Simulation summary

Formula & Symmetry & Functional & Cell volume (16 atoms) [Å³] \\
\hline
Ag3TaSe4 & I-42m & PBE & 439.2 \\